Computed values

formula  space group  case  theory  chemical isomer shift of antimony with respect to InSb [mm/s]  eQV_zz(Sb) [mm/s]  zz component of the Sb electric-field-gradient tensor in its principal axis system [×10²¹ V/m²]  Sb-site field-gradient asymmetry parameter
Sb2Po2S  R-3m, No. 166  121Sb Mössbauer spectrum  r2SCAN+rVV10  -6.39  0.61  -1.38  0.00